Calculations on CaMn4O12Pm3 in Pm with r²SCAN+U yield a unit cell volume of 227.8 Å³ and a number of atoms in the cell of 20. With r²SCAN, we obtain for AlCa3N3 in Pnma a unit cell volume of 397.3 Å³ and a number of formula units Z of 4. With HSE12s, we obtain for AlCu2Ni in F-43m a unit cell volume (16 atoms) of 190.4 Å³. Calculations on GaIn2N6Sc3 in Amm2 with SevenNet-l3i5 (machine-learned potential) yield a volume of the conventional unit cell of 284.1 Å³, a number of atoms in the cell of 24 and a volume per atom of 11.84 Å³. Calculations on Pb3S2Se4Zn3 in Cm with r²SCAN yield a volume of the unit cell (Z = 2) of 685.6 Å³ and a volume per atom of 28.57 Å³. Calculations on AgInSSe in C2 with r²SCAN+rVV10 yield a cell volume V (16 atoms) of 410.7 Å³ and a volume per atom of 25.67 Å³. With HSE12, we obtain for BrClFrK in P2/m a volume of the conventional unit cell of 331.5 Å³, a number of atoms in the cell of 8 and a volume per atom of 41.44 Å³. Calculations on Au2Be2Th in I4/mmm with r²SCAN yield a cell volume V of 173.9 Å³ and a number of atoms in the cell of 10.